First-principles data

1. Li4Al3Hf3O12Cl in P-43n: r²SCAN calculated direct band gap 5.13 eV
2. Fe₅O₈ (iron oxide) in R3̄m, No. 166, transition: Curie: r²SCAN linear response, mean field mean-field Curie temperature from linear-response theory 1477 K
3. SbSI in C2/m, No. 12, gap: own, wavelength: 589, thickness: 500: r²SCAN+D4 refractive-index anisotropy at 589 nm 1.386
4. VTi₂CN₂ in I4mm, No. 107: SevenNet-l3i5 (machine-learned potential) elastic stiffness coefficient c44 116.7 GPa, polycrystalline Poisson's ratio ν (Hill average) 0.270, polycrystalline longitudinal elastic wave velocity vl 9.131 km/s, speed of sound (shear waves, polycrystal) 5.128 km/s, ΘD (elastic) 801.6 K